{"compound": "PbPa2O6", "space_group": "P-3m1", "method": "r²SCAN", "rms displacement along one axis at 298 K (Pb) [Å]": 0.102, "rms displacement along one axis at 298 K (Pa) [Å]": 0.058, "rms displacement along one axis at 298 K (O) [Å]": 0.091}
{"compound": "orthorhombic Cu2RhSr2", "space_group": "Immm, No. 71", "method": "r²SCAN", "elastic constant (C44) [GPa]": 19.8, "elastic constant (C55) [GPa]": 12.2, "elastic constant (C66) [GPa]": 43.4}
{"compound": "Gd3Ga5O12 garnet", "method": "BEEF-vdW", "formation energy [eV/atom]": -2.5}
{"compound": "orthorhombic Cd2OSe", "space_group": "Pnma, No. 62", "method": "HSE06", "theoretical least direct gap [eV]": 0.41, "theoretical band gap with spin-orbit coupling [eV]": 0.41, "theoretical least direct gap with spin-orbit coupling [eV]": 0.41}
{"compound": "trigonal F6GeNi", "space_group": "P-31c, No. 163", "method": "r2SCAN+U shifted to the HSE06 gap", "refractive index at 589 nm (across c)": 1.51, "refractive index at 589 nm (along c)": 1.52}
{"compound": "monoclinic Ag3F8Zn", "space_group": "Cm, No. 8", "method": "HSE06", "sizes of the largest moments within atomic spheres (Ag) [μB]": 0.59, "sizes of the largest moments within atomic spheres (F) [μB]": 0.13}
{"compound": "Ag2BeSnS4", "space_group": "I-42m", "method": "TASK", "theoretical excess of the least direct gap over the band gap in TASK [eV]": 0.00}
{"compound": "tetragonal CuTaTi", "space_group": "P4/nmm, No. 129", "method": "PET-OMat-S (machine-learned potential)", "formation energy [eV/atom]": 0.0}
{"compound": "BaCu2SnSeS3", "space_group": "P1", "method": "r2SCAN with spin–orbit coupling", "remark": "The undoped crystal's own electrons and holes change the coefficient by 10 μV/K or more up to 10¹⁸ per cm³ at 900 K, and the second set's often at heavier doping and lower temperature too. Those values hang on the gap, and on giving electrons and holes the same relaxation time. r2SCAN usually makes a gap too narrow. HSE06 gives these bands a gap of 1.97 eV", "undoped conductivity over relaxation time (best conducting, 600 K) [×10¹⁸ per Ω m s]": 0.00014, "undoped conductivity over relaxation time (best conducting, 900 K) [×10¹⁸ per Ω m s]": 0.010, "undoped conductivity over relaxation time (second, 600 K) [×10¹⁸ per Ω m s]": 9.2e-05, "undoped conductivity over relaxation time (second, 900 K) [×10¹⁸ per Ω m s]": 0.0067, "undoped conductivity over relaxation time (third, 600 K) [×10¹⁸ per Ω m s]": 4.7e-05, "undoped conductivity over relaxation time (third, 900 K) [×10¹⁸ per Ω m s]": 0.0034}
{"compound": "tetragonal Mg2NiPd9", "space_group": "P4/mmm, No. 123", "method": "r2SCAN with spin–orbit coupling", "spin magnetisation [T]": 0.14}
{"compound": "rhombohedral IrMgO6Rh2", "space_group": "R3, No. 146", "system": "temp. 300 K", "method": "r²SCAN", "lattice thermal conductivity within one 100 nm grain (a) [W/(m K)]": 11, "lattice thermal conductivity within one 100 nm grain (b) [W/(m K)]": 11, "lattice thermal conductivity within one 100 nm grain (c) [W/(m K)]": 10}
{"compound": "BaZn2Al", "space_group": "R-3m", "system": "(11-20) surface, 8.8 Å film", "method": "PBEsol", "density of states within about 0.2 eV of the Fermi level [states/eV per atom]": 0.709}
{"compound": "orthorhombic La3N3O2Si", "space_group": "Fmm2, No. 42", "method": "r²SCAN", "strongest Raman line [cm-1]": 195, "strongest Raman line percent of area": 11, "strongest Raman line efficiency [×10⁻⁹ per cm per sr]": 110, "total Raman efficiency [×10⁻⁹ per cm per sr]": 1100, "mean electronic permittivity": 6.33}
{"compound": "NbSeO5", "space_group": "P1", "method": "r2SCAN+rVV10", "gap slope with pressure [meV/GPa]": -38.2, "theoretical gap slope with log volume [eV]": 1.48, "theoretical least direct gap slope with log volume [eV]": 1.97, "hydrostatic bulk modulus [GPa]": 38.7}
{"compound": "double perovskite calcium magnesium tungstate", "system": "lithium substituting for calcium (Li(Ca))", "method": "r2SCAN with HSE06 band edges", "unpaired electrons (charge +1)": 0.00, "unpaired electrons (charge 0)": 1, "unpaired electrons (charge -1)": 0.00}
{"compound": "C15 ZrMo2", "space_group": "Fd-3m", "method": "the RPA on formation and cohesion (on r2SCAN's orbitals)", "cohesive energy by the RPA [eV per atom]": 6.34}
{"compound": "tetragonal In2P4SnZn", "space_group": "I-42m, No. 121", "system": "antisite indium on the zinc sublattice (In(Zn))", "method": "r2SCAN with HSE06 band edges", "transition level above valence band (+1/0) [eV]": 1.45, "transition level below conduction band (+1/0) [eV]": 0.01}
{"compound": "orthorhombic Fe3Ti", "space_group": "Cmcm, No. 63", "method": "r²SCAN", "reflectance (450 nm) [%]": 52, "reflectance (550 nm) [%]": 52, "reflectance (633 nm) [%]": 54, "reflectance (650 nm) [%]": 54}
{"compound": "TiNiZn2", "space_group": "I4/mmm", "method": "r²SCAN", "unscreened plasma energy of free electrons [eV]": 3.71, "least unscreened plasma energy over polarisations [eV]": 3.26, "lowest plasmon [eV]": 14.60, "sunlight absorbed by an opaque piece [%]": 45, "daylight through a 10 nm film [%]": 25, "width of hyperbolic range [eV]": 0.00}
{"compound": "tetragonal La8PdPt5", "space_group": "I-4, No. 82", "method": "r²SCAN", "states at Fermi level with spin-orbit coupling [per eV per atom]": 1.05}
{"compound": "orthorhombic Mg2PdPt5", "space_group": "Pbam, No. 55", "method": "r²SCAN", "colour CIELAB (L*)": 85, "colour CIELAB (a*)": -3, "colour CIELAB (b*)": 1, "colour CIELAB (C*)": 3}
{"compound": "tetragonal CuNa2S4Sb", "space_group": "I-42m, No. 121", "method": "PBEsol", "volume [Å³/atom]": 24}
{"compound": "clinopyroxene magnesium metagermanate", "space_group": "C2/c, No. 15", "method": "r2SCAN+rVV10", "lattice thermal conductivity along a at 300 K by the Boltzmann equation in r2SCAN [W/(m K)]": 12.07, "lattice thermal conductivity along b at 300 K by the Boltzmann equation in r2SCAN [W/(m K)]": 10.92, "lattice thermal conductivity along c at 300 K by the Boltzmann equation in r2SCAN [W/(m K)]": 18.07, "free path beyond which half of the heat is carried at 300 K by the Boltzmann equation in r2SCAN [nm]": 82.0, "mean lattice thermal conductivity with one isotope of each element at 300 K by the Boltzmann equation in r2SCAN [W/(m K)]": 14.42, "share of the heat-carrying phonons' scattering that is by four-phonon collisions at 300 K by the Boltzmann equation in r2SCAN [%]": 3.1}
{"compound": "hexagonal Zr3Al3C5(0001) contact on hexagonal SrCuAs(0001)", "method": "r2SCAN+rVV10 with HSE06 band edges", "remark": "this method failed a lab check: a barrier's change between two metals on one substrate", "electron barrier [eV]": 0.79, "hole barrier [eV]": -0.26}